Within HSE06 + SOC, holes in the valence band of tetragonal Bi2Cu2O2TeS (P4mm) is found to have a Seebeck coefficient α for a doping density of 1e+18/cm³ at 600 K of 66 uV/K, a Seebeck coefficient α for a doping density of 1e+19/cm³ at 600 K of 286 uV/K, a Seebeck coefficient α for a doping density of 1e+20/cm³ at 600 K of 264 uV/K and a Seebeck coefficient α for a doping density of 1e+21/cm³ at 600 K of 94 uV/K.

Within r2SCAN + SOC, electrons in the conduction band of rhombohedral MgCd4Te5 (R3m) is found to have a Seebeck coefficient α for a doping density of 1e+18/cm³ at 600 K of -309 uV/K, a Seebeck coefficient α for a doping density of 1e+19/cm³ at 600 K of -136 uV/K and a Seebeck coefficient α for a doping density of 1e+20/cm³ at 600 K of -36 uV/K.

Within r2SCAN + SOC, electrons in the conduction band of L21 Fe2VAl (remark: The undoped crystal's own electrons and holes change the coefficient by 10 μV/K or more up to 10¹⁹ per cm³ at 300 K, up to 10²⁰ at 600 K and up to 10²⁰ at 900 K, and the second set's often at heavier doping and lower temperature too. Those values hang on the gap, and on giving electrons and holes the same relaxation time) is found to have a Seebeck coefficient α for a doping density of 1e+18/cm³ at 600 K of -93 uV/K, a Seebeck coefficient α for a doping density of 1e+19/cm³ at 600 K of -130 uV/K, a Seebeck coefficient α for a doping density of 1e+20/cm³ at 600 K of -174 uV/K and a Seebeck coefficient α for a doping density of 1e+21/cm³ at 600 K of -65 uV/K.

Within DFT-HSE06, holes in the valence band of rhombohedral TlTmS2 (R-3m) is found to have a Seebeck coefficient α for a doping density of 1e+18/cm³ at 600 K of 463 uV/K, a Seebeck coefficient α for a doping density of 1e+19/cm³ at 600 K of 269 uV/K and a Seebeck coefficient α for a doping density of 1e+20/cm³ at 600 K of 106 uV/K.

Within r2SCAN + SOC, electrons in BaB2Se6 (Cmce) is found to have a Seebeck coefficient α for a doping density of 1e+18/cm³ at 600 K of -701 uV/K, a Seebeck coefficient α for a doping density of 1e+19/cm³ at 600 K of -503 uV/K, a Seebeck coefficient α for a doping density of 1e+20/cm³ at 600 K of -306 uV/K and a Seebeck coefficient α for a doping density of 1e+21/cm³ at 600 K of -124 uV/K.

Within HSE06 + SOC, holes in the valence band of monoclinic Na3Al(HPO4)(PO4)(OH) (C2/m) (remark: The holes are so heavy that they may hop rather than move in bands, which the calculation assumes) is found to have a Seebeck coefficient α for a doping density of 1e+18/cm³ at 600 K of 765 uV/K, a Seebeck coefficient α for a doping density of 1e+19/cm³ at 600 K of 567 uV/K, a Seebeck coefficient α for a doping density of 1e+20/cm³ at 600 K of 367 uV/K and a Seebeck coefficient α for a doping density of 1e+21/cm³ at 600 K of 162 uV/K.

Within r2SCAN + SOC, electrons in the conduction band of orthorhombic BaZn2Sb2 (Pnma) (remark: The undoped crystal's own electrons and holes change the coefficient by 10 μV/K or more up to 10¹⁹ per cm³ at 300 K, up to 10²⁰ at 600 K and up to 10²⁰ at 900 K, and the second set's often at heavier doping and lower temperature too. Those values hang on the overlap, and on giving electrons and holes the same relaxation time. r2SCAN can close a real gap. HSE06 gives these bands a gap of 0.05 eV) is found to have a Seebeck coefficient α for a doping density of 1e+18/cm³ at 600 K of -58 uV/K, a Seebeck coefficient α for a doping density of 1e+19/cm³ at 600 K of -73 uV/K, a Seebeck coefficient α for a doping density of 1e+20/cm³ at 600 K of -112 uV/K and a Seebeck coefficient α for a doping density of 1e+21/cm³ at 600 K of -40 uV/K.

Holes in AlVO4 (C2/m) was studied in r2SCAN + SOC, where its Seebeck coefficient α for a doping density of 1e+18/cm³ at 600 K equals 837 uV/K, its Seebeck coefficient α for a doping density of 1e+19/cm³ at 600 K equals 638 uV/K, its Seebeck coefficient α for a doping density of 1e+20/cm³ at 600 K equals 440 uV/K and its Seebeck coefficient α for a doping density of 1e+21/cm³ at 600 K equals 243 uV/K.

Electrons in the conduction band of NaCl-type CsH was studied in r2SCAN + SOC, where its Seebeck coefficient α for a doping density of 1e+18/cm³ at 600 K equals -606 uV/K, its Seebeck coefficient α for a doping density of 1e+19/cm³ at 600 K equals -408 uV/K, its Seebeck coefficient α for a doping density of 1e+20/cm³ at 600 K equals -218 uV/K and its Seebeck coefficient α for a doping density of 1e+21/cm³ at 600 K equals -72 uV/K.

Within r2SCAN + SOC, electrons in ZrPdSi (Pnma) (remark: The undoped crystal's own electrons and holes change the coefficient by 10 μV/K or more up to 10²⁰ per cm³ at 300 K, up to 10²¹ at 600 K and up to 10²¹ at 900 K, and the second set's often at heavier doping and lower temperature too. Those values hang on the overlap, and on giving electrons and holes the same relaxation time. HSE06 gives these bands no gap) is found to have a Seebeck coefficient α for a doping density of 1e+18/cm³ at 600 K of -10 uV/K, a Seebeck coefficient α for a doping density of 1e+19/cm³ at 600 K of -11 uV/K, a Seebeck coefficient α for a doping density of 1e+20/cm³ at 600 K of -23 uV/K and a Seebeck coefficient α for a doping density of 1e+21/cm³ at 600 K of -70 uV/K.

Holes in Cu2ZnSnTe2Se2 (Fmm2) was studied in r2SCAN + SOC (remark: The undoped crystal's own electrons and holes change the coefficient by 10 μV/K or more up to 10²⁰ per cm³ at 300 K, up to 10²⁰ at 600 K and up to 10²¹ at 900 K, and the second set's often at heavier doping and lower temperature too. Those values hang on the overlap, and on giving electrons and holes the same relaxation time. r2SCAN can close a real gap. HSE06 gives these bands a gap of 0.19 eV), where its Seebeck coefficient α for a doping density of 1e+18/cm³ at 600 K equals 13 uV/K, its Seebeck coefficient α for a doping density of 1e+19/cm³ at 600 K equals 18 uV/K, its Seebeck coefficient α for a doping density of 1e+20/cm³ at 600 K equals 54 uV/K and its Seebeck coefficient α for a doping density of 1e+21/cm³ at 600 K equals 91 uV/K.

Within r2SCAN + SOC, electrons in the conduction band of orthorhombic BaSrMgP2 (Cmc21) is found to have a Seebeck coefficient α for a doping density of 1e+18/cm³ at 600 K of -557 uV/K, a Seebeck coefficient α for a doping density of 1e+19/cm³ at 600 K of -362 uV/K, a Seebeck coefficient α for a doping density of 1e+20/cm³ at 600 K of -192 uV/K and a Seebeck coefficient α for a doping density of 1e+21/cm³ at 600 K of -84 uV/K.

Within r2SCAN + SOC, holes in CsCdBr3 (P63/mmc) is found to have a Seebeck coefficient α for a doping density of 1e+18/cm³ at 600 K of 705 uV/K, a Seebeck coefficient α for a doping density of 1e+19/cm³ at 600 K of 507 uV/K, a Seebeck coefficient α for a doping density of 1e+20/cm³ at 600 K of 315 uV/K and a Seebeck coefficient α for a doping density of 1e+21/cm³ at 600 K of 134 uV/K.

Within HSE06 + SOC, electrons in the conduction band of cubic MgGeF6 (Fm-3m) is found to have a Seebeck coefficient α for a doping density of 1e+18/cm³ at 600 K of -513 uV/K, a Seebeck coefficient α for a doping density of 1e+19/cm³ at 600 K of -317 uV/K and a Seebeck coefficient α for a doping density of 1e+20/cm³ at 600 K of -138 uV/K.

Electrons in Pb2OF2 (P42/nmc) was studied in r2SCAN + SOC, where its Seebeck coefficient α for a doping density of 1e+18/cm³ at 600 K equals -524 uV/K, its Seebeck coefficient α for a doping density of 1e+19/cm³ at 600 K equals -327 uV/K, its Seebeck coefficient α for a doping density of 1e+20/cm³ at 600 K equals -148 uV/K and its Seebeck coefficient α for a doping density of 1e+21/cm³ at 600 K equals -42 uV/K.

Holes in the valence band of orthorhombic NaLi3Si6 (Pnma) was studied in HSE06 + SOC, where its Seebeck coefficient α for a doping density of 1e+18/cm³ at 600 K equals 252 uV/K, its Seebeck coefficient α for a doping density of 1e+19/cm³ at 600 K equals 310 uV/K, its Seebeck coefficient α for a doping density of 1e+20/cm³ at 600 K equals 135 uV/K and its Seebeck coefficient α for a doping density of 1e+21/cm³ at 600 K equals 36 uV/K.

Within HSE06 + SOC, electrons in Rb2GeSe3 (C2/m) is found to have a Seebeck coefficient α for a doping density of 1e+18/cm³ at 600 K of -596 uV/K, a Seebeck coefficient α for a doping density of 1e+19/cm³ at 600 K of -398 uV/K, a Seebeck coefficient α for a doping density of 1e+20/cm³ at 600 K of -210 uV/K and a Seebeck coefficient α for a doping density of 1e+21/cm³ at 600 K of -64 uV/K.

Within HSE06 + SOC, electrons in the conduction band of rhombohedral HgIn4P4S (R3m) is found to have a Seebeck coefficient α for a doping density of 1e+18/cm³ at 600 K of -286 uV/K and a Seebeck coefficient α for a doping density of 1e+19/cm³ at 600 K of -120 uV/K.

Electrons in the conduction band of orthorhombic PbCN2 (Pnma) was studied in HSE06 + SOC, where its Seebeck coefficient α for a doping density of 1e+18/cm³ at 600 K equals -579 uV/K, its Seebeck coefficient α for a doping density of 1e+19/cm³ at 600 K equals -382 uV/K, its Seebeck coefficient α for a doping density of 1e+20/cm³ at 600 K equals -193 uV/K and its Seebeck coefficient α for a doping density of 1e+21/cm³ at 600 K equals -53 uV/K.

Holes in Ba2TiO4 (P21/c) was studied in r2SCAN + SOC, where its Seebeck coefficient α for a doping density of 1e+18/cm³ at 600 K equals 728 uV/K, its Seebeck coefficient α for a doping density of 1e+19/cm³ at 600 K equals 530 uV/K, its Seebeck coefficient α for a doping density of 1e+20/cm³ at 600 K equals 333 uV/K and its Seebeck coefficient α for a doping density of 1e+21/cm³ at 600 K equals 146 uV/K.

Within DFT-HSE06, holes in the valence band of hexagonal PrCuPb (P63/mmc) is found to have a Seebeck coefficient α for a doping density of 1e+18/cm³ at 600 K of -12 uV/K, a Seebeck coefficient α for a doping density of 1e+19/cm³ at 600 K of -12 uV/K, a Seebeck coefficient α for a doping density of 1e+20/cm³ at 600 K of -12 uV/K and a Seebeck coefficient α for a doping density of 1e+21/cm³ at 600 K of -10 uV/K.

Within HSE06 + SOC, electrons in the conduction band of orthorhombic Mg3ZnO4 (Pmmm) is found to have a Seebeck coefficient α for a doping density of 1e+18/cm³ at 600 K of -442 uV/K, a Seebeck coefficient α for a doping density of 1e+19/cm³ at 600 K of -248 uV/K and a Seebeck coefficient α for a doping density of 1e+20/cm³ at 600 K of -90 uV/K.

Within r2SCAN + SOC, holes in the valence band of monoclinic Ba2ZnSbP (P21/m) (remark: The undoped crystal's own electrons and holes change the coefficient by 10 μV/K or more up to 10¹⁸ per cm³ at 600 K and up to 10¹⁹ at 900 K, and the second set's often at heavier doping and lower temperature too. Those values hang on the gap, and on giving electrons and holes the same relaxation time. r2SCAN usually makes a gap too narrow. HSE06 gives these bands a gap of 0.92 eV) is found to have a Seebeck coefficient α for a doping density of 1e+18/cm³ at 600 K of 477 uV/K, a Seebeck coefficient α for a doping density of 1e+19/cm³ at 600 K of 298 uV/K and a Seebeck coefficient α for a doping density of 1e+20/cm³ at 600 K of 129 uV/K.

Holes in the valence band of orthorhombic ZnInON (Pmc21) was studied in r2SCAN + SOC (remark: The undoped crystal's own electrons and holes change the coefficient by 10 μV/K or more up to 10¹⁸ per cm³ at 300 K, up to 10¹⁹ at 600 K and up to 10²⁰ at 900 K, and the second set's often at heavier doping and lower temperature too. Those values, of which some even have their sign reversed, hang on the gap, and on giving electrons and holes the same relaxation time. r2SCAN usually makes a gap too narrow. HSE06 gives these bands a gap of 1.10 eV), where its Seebeck coefficient α for a doping density of 1e+18/cm³ at 600 K equals -99 uV/K, its Seebeck coefficient α for a doping density of 1e+19/cm³ at 600 K equals 137 uV/K, its Seebeck coefficient α for a doping density of 1e+20/cm³ at 600 K equals 298 uV/K and its Seebeck coefficient α for a doping density of 1e+21/cm³ at 600 K equals 135 uV/K.

Within r2SCAN + SOC, electrons in the conduction band of B2 ZrZn (remark: The undoped crystal's own electrons and holes change the coefficient by 10 μV/K or more up to 10²⁰ per cm³ at 300 K, up to 10²¹ at 600 K and up to 10²¹ at 900 K, and the second set's often at heavier doping and lower temperature too. Those values, of which some even have their sign reversed, hang on the overlap, and on giving electrons and holes the same relaxation time. HSE06 gives these bands no gap) is found to have a Seebeck coefficient α for a doping density of 1e+18/cm³ at 600 K of 13 uV/K, a Seebeck coefficient α for a doping density of 1e+19/cm³ at 600 K of 13 uV/K, a Seebeck coefficient α for a doping density of 1e+20/cm³ at 600 K of 6 uV/K and a Seebeck coefficient α for a doping density of 1e+21/cm³ at 600 K of -50 uV/K.

Electrons in NaBaIrH6 (F-43m) was studied in r2SCAN + SOC, where its Seebeck coefficient α for a doping density of 1e+18/cm³ at 600 K equals -628 uV/K, its Seebeck coefficient α for a doping density of 1e+19/cm³ at 600 K equals -430 uV/K, its Seebeck coefficient α for a doping density of 1e+20/cm³ at 600 K equals -238 uV/K and its Seebeck coefficient α for a doping density of 1e+21/cm³ at 600 K equals -83 uV/K.

Within r2SCAN + SOC, electrons in Pb2PdCl6 (P21/c) (remark: The undoped crystal's own electrons and holes change the coefficient by 10 μV/K or more up to 10¹⁸ per cm³ at 900 K, and the second set's often at heavier doping and lower temperature too. Those values hang on the gap, and on giving electrons and holes the same relaxation time. r2SCAN usually makes a gap too narrow. HSE06 gives these bands a gap of 2.83 eV; The electrons are so heavy that they may hop rather than move in bands, which the calculation assumes) is found to have a Seebeck coefficient α for a doping density of 1e+18/cm³ at 600 K of -771 uV/K, a Seebeck coefficient α for a doping density of 1e+19/cm³ at 600 K of -572 uV/K, a Seebeck coefficient α for a doping density of 1e+20/cm³ at 600 K of -373 uV/K and a Seebeck coefficient α for a doping density of 1e+21/cm³ at 600 K of -168 uV/K.

Electrons in the conduction band of orthorhombic SrSeO3 (Pnma) was studied in r2SCAN + SOC, where its Seebeck coefficient α for a doping density of 1e+18/cm³ at 600 K equals -767 uV/K, its Seebeck coefficient α for a doping density of 1e+19/cm³ at 600 K equals -569 uV/K, its Seebeck coefficient α for a doping density of 1e+20/cm³ at 600 K equals -370 uV/K and its Seebeck coefficient α for a doping density of 1e+21/cm³ at 600 K equals -169 uV/K.

Holes in the valence band of hexagonal Dy2NiAs2 (P63/mmc) was studied in r2SCAN + SOC (remark: The undoped crystal's own electrons and holes change the coefficient by 10 μV/K or more up to 10²¹ per cm³ at 300 K, up to 10²¹ at 600 K and up to 10²¹ at 900 K, and the second set's often at heavier doping and lower temperature too. Those values, of which some even have their sign reversed, hang on the overlap, and on giving electrons and holes the same relaxation time. r2SCAN can close a real gap. In the DFT code and without spin-orbit coupling, HSE06 gives these bands no gap), where its Seebeck coefficient α for a doping density of 1e+18/cm³ at 600 K equals -17 uV/K, its Seebeck coefficient α for a doping density of 1e+19/cm³ at 600 K equals -17 uV/K, its Seebeck coefficient α for a doping density of 1e+20/cm³ at 600 K equals -16 uV/K and its Seebeck coefficient α for a doping density of 1e+21/cm³ at 600 K equals -3 uV/K.

Within r2SCAN + SOC, electrons in the conduction band of monoclinic K2Se2O7 (C2/c) is found to have a Seebeck coefficient α for a doping density of 1e+18/cm³ at 600 K of -548 uV/K, a Seebeck coefficient α for a doping density of 1e+19/cm³ at 600 K of -352 uV/K, a Seebeck coefficient α for a doping density of 1e+20/cm³ at 600 K of -168 uV/K and a Seebeck coefficient α for a doping density of 1e+21/cm³ at 600 K of -42 uV/K.

Electrons in the conduction band of tetragonal Zn3BeS4 (I-42m) was studied in r2SCAN + SOC, where its Seebeck coefficient α for a doping density of 1e+18/cm³ at 600 K equals -409 uV/K, its Seebeck coefficient α for a doping density of 1e+19/cm³ at 600 K equals -220 uV/K and its Seebeck coefficient α for a doping density of 1e+20/cm³ at 600 K equals -103 uV/K.

Holes in the valence band of monoclinic ZnBeSe2 (Cm) was studied in HSE06 + SOC, where its Seebeck coefficient α for a doping density of 1e+18/cm³ at 600 K equals 565 uV/K, its Seebeck coefficient α for a doping density of 1e+19/cm³ at 600 K equals 370 uV/K, its Seebeck coefficient α for a doping density of 1e+20/cm³ at 600 K equals 198 uV/K and its Seebeck coefficient α for a doping density of 1e+21/cm³ at 600 K equals 85 uV/K.